First-principles data

the study of doping limits (r2SCAN+rVV10, against HSE06's band edges) gives AgGaTeSe (I212121) an n-type Fermi-level pinning position below the conduction band edge of 0.45 eV and a p-type Fermi-level pinning energy above the valence-band maximum of -0.06 eV.
the study of doping limits (r2SCAN+rVV10, against HSE06's band edges) predicts that CuAu-ordered Ga0.5Al0.5As has an n-type Fermi-level pinning position below the conduction band edge of -0.23 eV and a p-type Fermi-level pinning energy above the valence-band maximum of -0.51 eV.